First-principles data

HSE06 hybrid DFT predicts that the (Vac_Cd–Vac_Cd) defect complex in zinc-blende CdTe in #216 (remark: v_Cd–v_Cd(0) can rearrange into a lower defect; the host may rearrange around v_Cd–v_Cd(0); v_Cd–v_Cd can rearrange into a lower defect) has a (-2/0) thermodynamic transition level above the valence band edge of 0.79 eV and a (-2/0) thermodynamic transition level below the conduction band edge of 0.72 eV.